First-principles data

formula	symmetry	case	theory	result
Ba2CaPo3	P-3m1	-	r²SCAN+rVV10	Ca–Po nearest-neighbor distance 3.32 Å; Ba–Po nearest-neighbor distance 3.54 Å
Nb3Ta2HfC6	P4/mmm	-	HISS	DOS within ~0.4 eV of E_F 0.260 states/eV per atom
Au4Sr2Ge3Sb	P-4m2	-	r2SCAN	CIELAB lightness L* 73; CIELAB a* 0.00; CIE 1976 b* coordinate -2; chroma C* 2
Mg3TeO6	R-3	neutral O vacancy defect	r2SCAN	vacancy-induced Δμ_tot 0.00 μ_B